crystal	symmetry	functional	cell volume V (12 atoms) [Å³]
Ag4Cu4BiSb3	#215	MACE-MPA-0 (machine-learned potential)	246.7